Q: What does DFT-r2SCAN give for fluorite PaO2?
A: The states at Fermi level with spin-orbit coupling is 0.87 per eV per atom.